DFT results

Task: estimate the DFT-r2SCAN result for GdPt5B2 [C2/m, #12].
Answer: average volume per atom 15 Å^3/atom

Task: estimate the PET-OMAD-S (machine-learned potential) result for Mg4Ag3PdSb4 [P-43m, #215].
Answer: transverse sound velocity vt of the polycrystalline aggregate 1.800 km/s and θD from elastic constants 215.3 K